r2SCAN+U run on Sr3CoNb2O9 [C2/m], (201) surface, ending in CoNb2O6 over Sr3O3, from the bulk band edges finished: surface ionization potential = 5.35 eV
r2SCAN with HSE06 band edges run on rhombohedral Ca2LaNbO6 [#146], Mg_La (remark: further charges may be stable) finished: (−1/0) charge transition level above the VBM = 1.22 eV, (−1/0) charge transition level below the CBM = 4.11 eV
DFT (PBEsol) run on Hf5MoC4N2 [C2/m] finished: volume = 11.6 Å3/atom
HSE06 + spin-orbit coupling run on hexagonal barium nonahydridorhenate [#194], electron carriers finished: thermopower at 300 K for a doping level of 1e+18 cm⁻³ = -540 μV/K, thermopower at 300 K for a doping level of 1e+19 cm⁻³ = -343 μV/K, thermopower at 300 K for a doping level of 1e+20 cm⁻³ = -158 μV/K
DFT (r2SCAN) run on orthorhombic Sc3Zr2Al3 [#71] finished: mean Sc Bader volume = 13.1 Å3, mean Zr Bader volume = 21.7 Å3, mean Al Bader volume = 26.8 Å3
r2SCAN with HSE06 band edges run on tetragonal ordered Mg0.25Zn0.75S [#121], S_Zn, 4d position, fractional coordinates 0, 0.5, 0.25 (remark: further charges may be stable) finished: ZPL for capture of a valence-band hole (initial charge state -1) = 1.95 eV, lattice relaxation energy for hole capture by the -1 charge state = 0.86 eV, mean energy of the phonons coupled to hole capture by a centre of charge -1 = 19 meV, Huang–Rhys factor (lower bound) for hole capture in the -1 charge state = 45.1, ΔEb (classical, nonradiative hole capture, q = -1) = 0.35 eV, PL peak position for radiative hole capture by the -1 charge state = 1.09 eV
DFT (r2SCAN) run on orthorhombic MgCu2Al5 [#71] finished: mean net atomic charge of Mg from Bader analysis = 1.57 e, mean net atomic charge of Cu from Bader analysis = -2.18 e, mean net atomic charge of Al from Bader analysis = 0.56 e
DFT (r2SCAN) run on cubic V2MoO7 [#205] finished: theoretical density = 3.17 g/cc, energy above the lowest-energy combination of other phases = 32 meV per atom, E_coh = 5.87 eV/atom, total DOS at the Fermi energy = 0.25 per eV per atom